Simulation summary

Calculations on a N-on-S substitution in Ag3PS4 (#31) (Wyckoff position 2a (0, 0.08, 0.6)) with r²SCAN with HSE06 band edges yield a trap level Et − Ev (+1/0) of 0.04 eV, a trap depth Ec − Et (+1/0) of 2.20 eV, a trap level Et − Ev (0/-1) of 0.04 eV and a trap depth Ec − Et (0/-1) of 2.20 eV.

Calculations on Cu2CdSiSeS3 (#8) with DFT-r2SCAN yield an energy separation between the two highest valence bands of 0.00 eV.

Calculations on TiW2MoAl12 (#25) with HSEsol+SOC yield a N(E) within ~0.4 eV of EF of 0.291 states/eV per atom.

With r²SCAN+U, we obtain for KPuMo2O8 (#164) an E_hull of 46 meV/atom and a density of 4.30 g/cm³.

Calculations on fcc copper(100)/tetragonal bismuth oxytelluride (103) with r²SCAN+rVV10 (remark: this method failed a lab check: work of separation) yield an ideal work of separation (W_sep) of 1.46 J m-2.

With r²SCAN+U, we obtain for Cs2NaUOF5 (#107) a m(U) of 1.51 Bohr magnetons and a m(O) of -0.07 Bohr magnetons.

With DFT-r2SCAN, we obtain for cubic CsCdCl3 (#221) ((001) plane strained biaxially by +4.5%) a strain energy of 20.77 meV/atom and a direction-averaged in-plane stress σip (positive for tension) of 2.480 GPa.

With r²SCAN+rVV10 with HSE06 band edges, we obtain for a vanadium-on-Ni substitution in CdI2-type NiO2 (in equilibrium with the competing phases the host would decompose into) (remark: further charges may be stable) a formation energy at the VBM for charge state +1 of 0.22 eV and a formation energy at the VBM for charge state 0 of 1.83 eV.

Calculations on Cd2ZnSe3 (#44) with derived from AMSET without the carriers' screening of phonons (r²SCAN's bands fitted to HSE06's, with spin-orbit coupling), and from the phonons' Boltzmann equation (r²SCAN+rVV10) yield a peak p-type ZT at 900 K with the lattice thermal conductivity scaled from 300 K of 0.59.

Calculations on ordered Sn0.5Si0.125Ge0.375 (#160) with GFN1-xTB (tight binding) yield a cell volume per atom of 28.2 Å³ per atom.

Calculations on Zr2Mn3Al (#12) with DFT-r2SCAN yield a d ln M/d ln V of 1.18 and a bulk modulus of 88.5 GPa.

With DFT-r2SCAN, we obtain for BiSc6S4 (#63) an ε1 at 633 nm of -6.9 and a dielectric loss factor ε″ at 633 nm wavelength of 8.7.

Calculations on NiPd6Sb (#129) (double counting: fixed, bands: r2scan, kelvin: 600) with r²SCAN+DMFT at 600 K with a fixed double counting yield a magnetic-ion character at the poorer band edge in DMFT, set to 0 if gapless or if a wide band determines the gap of 0.00 %.

Calculations on ordered PdIn0.2Al0.8 (#123) with DFT-r2SCAN yield a reflectance (λ = 450 nm) of 35 %, a reflectance (λ = 550 nm) of 33 %, a reflectance (λ = 633 nm) of 76 % and a reflectance (λ = 650 nm) of 82 %.

With DFT-HSE06, we obtain for the O 1s core level of rhombohedral BaBiO3 (R-3) an EB measured from E_VBM of 527.53 eV.

Calculations on C7H8N2OS2 (#2) with r²SCAN + spin-orbit coupling yield a valence-band spin splitting of 0.00 meV, a linear spin-splitting coefficient for holes of 0.00 eV Å, a spin-orbit-induced spin splitting in the conduction band of 0.00 meV and a spin-splitting strength α in the conduction band of 0.00 eV Å.